DFT results

When Y3CuN2S2 in P-4m2, #115 is calculated with optB88-vdW (remark: doubtful: it includes the strain energy of another functional's geometry), the formation energy is -1.51 eV per atom.
We ran r²SCAN on Co2Mn3Ge5 in P21/m, #11 and found that its formation energy is -0.10 eV per atom.
We ran r²SCAN+rVV10 on CaIn2SnBr6 in R3 and found that its formation energy is -1.18 eV per atom.
We ran rVV10 on Hf2ZrSe6 in R-3 and found that its formation energy is -1.29 eV per atom.
We ran r²SCAN+rVV10 on Dy3CeRb3Se8 in R-3m, #166 and found that its formation energy is -1.99 eV per atom.
We ran HSEsol on Y3Cu4W8O28(AsO4) in C2 and found that its formation energy is -2.17 eV per atom.
When Bi2Ba2O5 in P21/c, #14 is calculated with r²SCAN+rVV10, the formation energy is -2.16 eV per atom.
When Co2ScSiC in Cmcm, #63 is calculated with r²SCAN, the formation energy is -0.54 eV per atom.
We ran r²SCAN on Sr2RhPdSn4 in Amm2 and found that its formation energy is -0.69 eV per atom.
We ran r²SCAN+rVV10 on InNaTe2 in I4/mcm, #140 and found that its formation energy is -0.73 eV per atom.
When BaAlInO4 in P63 is calculated with MACE-MPA-0 (machine-learned potential), the formation energy is -2.54 eV per atom.
We ran r²SCAN on In2Ag in Cmmm, #65 and found that its formation energy is -0.03 eV per atom.
We ran HSE06 on TlPtF3 in Pm-3m and found that its formation energy is -1.13 eV per atom.
When Co3W in Pm-3n, #223 is calculated with PET-OMat-S (machine-learned potential), the formation energy is 0.11 eV per atom.
We ran r²SCANh on Sn3GeS4 in R3, #146 and found that its formation energy is -0.41 eV per atom.
We ran r²SCAN+U on VNaFr2F6 in C2/m, #12 and found that its formation energy is -3.14 eV per atom.
We ran r²SCAN+rVV10 on C17H20O3 in P-1 and found that its formation energy is -0.20 eV per atom.
We ran r²SCAN+rVV10 on Bi3Zn2Sr2 in C2/m, #12 and found that its formation energy is -0.60 eV per atom.
When RbNaAt2 in R-3m is calculated with r²SCAN+rVV10, the formation energy is -1.37 eV per atom.
When Zn3CdP8 in C2, #5 is calculated with r²SCAN+rVV10, the formation energy is -0.27 eV per atom.
We ran r²SCAN+U on CaFeTi2O6 in P42/nmc and found that its formation energy is -3.01 eV per atom.
When Bi2NdNa3S6 in C2/m, #12 is calculated with r²SCAN, the formation energy is -1.28 eV per atom.
We ran GGA-PBEsol on Ni2CoNbSi5 in Imm2, #44 and found that its formation energy is -0.48 eV per atom.
We ran r²SCAN on Nb5AmK4O15 in C2/m, #12 and found that its formation energy is -2.84 eV per atom.